Crystal, Symmetry, System, Method, Remark, Result
Nb6Mo5Si, #71, -, r²SCAN, -, Si-site Vzz -0.44 ×10²¹ V/m²; EFG asymmetry (Si) 0.76
LiAg3Ru2O6, #12, for T = 300 K, r²SCAN, -, median MFP of heat-carrying phonons 40 nm; median vg of heat-carrying phonons 2.8 km s⁻¹; median lifetime of the phonons responsible for heat conduction 16 ps
La3Mg2Ge4, #12, -, r²SCAN, -, R(450 nm) 52 %; R(550 nm) 49 %; R(633 nm) 49 %; R(650 nm) 48 %
Sr2GaIrO6, P21/c, -, r²SCAN, -, bulk/shear modulus ratio 3.27; speed of sound (longitudinal) 5.79 km s⁻¹; transverse sound velocity 2.70 km s⁻¹; average acoustic velocity 3.04 km s⁻¹; Debye temperature θD 396 K; minimum lattice thermal conductivity κ_min 1.2 W/m-K
La2MgZn2, #65, -, r²SCAN, -, E_f -0.27 eV per atom
Ru3AlSi2, #123, -, r²SCAN, "metallic, and in good metals electrons carry most of the heat", bulk/shear modulus ratio 2.18; speed of sound (longitudinal) 7.02 km s⁻¹; transverse sound velocity 3.75 km s⁻¹; average acoustic velocity 4.19 km s⁻¹; Debye temperature θD 536 K; minimum lattice thermal conductivity κ_min 1.5 W/m-K
CsNbBr3Cl3, #160, -, r2SCAN+rVV10, -, E_f -1.56 eV per atom
Sm7Mo7O30, #2, -, r2SCAN+U, -, bulk modulus B 96 GPa